AgCuVO4 (silver copper vanadium oxide) in I-4 (at 300 K) was studied in r²SCAN, where its cubic forces at classical thermal displacements percent of harmonic equals 18, its four phonon percent of heat carrying phonons scattering equals 21 and its tunnelling percent of conductivity equals 13.

intermetallic Au2In2Ga in P21/m was studied in r²SCAN, where its electrons per atom (filled shells, Au 5d) equals 9.6, its band centre from the Fermi level (filled shells, Au 5d) equals -5.08 eV, its electrons per atom (filled shells, In 5s) equals 1.2, its band centre from the Fermi level (filled shells, In 5s) equals -5.59 eV, its electrons per atom (filled shells, In 5p) equals 2.0 and its band centre from the Fermi level (filled shells, In 5p) equals -3.66 eV.

Within r²SCAN, intermetallic Mg2PdPt in Fm-3m is found to have a colour CIELAB (L*) of 85, a colour CIELAB (a*) of -1, a colour CIELAB (b*) of 9 and a colour CIELAB (C*) of 9.

intermetallic Mg12CuIn3 in P4/mmm was studied in r²SCAN, where its mean Bader basin volume (Mg) equals 11.5 Å³, its mean Bader basin volume (Cu) equals 39.6 Å³ and its mean Bader basin volume (In) equals 54.3 Å³.

A N_O center in rhombohedral tricalcium silicate in R3m (site 9b at 0.12 0.88 0.46) was studied in r2SCAN with HSE06 band edges (remark: The perfect crystal gains by a distortion that a defect or a carrier set off in another calculation, so it is probably unstable at 0 K, and these numbers are for the undistorted form), where its transition level above valence band (+2/+1) equals 0.92 eV, its transition level below conduction band (+2/+1) equals 3.90 eV, its transition level above valence band (+1/0) equals 1.18 eV, its transition level below conduction band (+1/0) equals 3.64 eV, its transition level above valence band (0/-1) equals 1.66 eV and its transition level below conduction band (0/-1) equals 3.17 eV.

Within r²SCAN, Hf2Ge (hafnium germanide) in I4/mcm (at 600 K) is found to have a median free path (heat carriers) of 45 nm, a median speed (heat carriers) of 2.5 km/s and a median lifetime (heat carriers) of 17 ps.

Ir on AlSb(110) was studied in r²SCAN, where its interface energy equals -0.13 J/m².

Within r²SCAN, Li4CoNi2CuSn4 in P21/m is found to have a formation energy of -0.21 eV/atom.

Pd5Ni in C2/m was studied in HSE (remark: doubtful: the cell isn't fully relaxed), where its formation energy equals -0.18 eV/atom.

La3Bi2Se (lanthanum bismuth selenide) in Immm was studied in r2SCAN+rVV10, where its unscreened plasma energy of free electrons equals 3.24 eV, its least unscreened plasma energy over polarisations equals 3.11 eV, its lowest plasmon equals 0.97 eV, its width of clear window above plasmon equals 0.21 eV, its sunlight absorbed by an opaque piece equals 64 % and its daylight through a 10 nm film equals 43 %.

Within r2SCAN with HSE06 band edges, a Sm_Sr center in tetragonal strontium zirconate in I4/mcm (remark: The perfect crystal gains by a distortion that a defect or a carrier set off in another calculation, so it is probably unstable at 0 K, and these numbers are for the undistorted form; 4f levels left out) is found to have a transition level above valence band (+1/0) of 5.22 eV and a transition level below conduction band (+1/0) of 0.01 eV.

intermetallic HfRhAl in P-62m was studied in r²SCAN, where its quadrupole coupling size (Al) equals 3.23 MHz and its highest NQR line (Al) equals 0.959 MHz.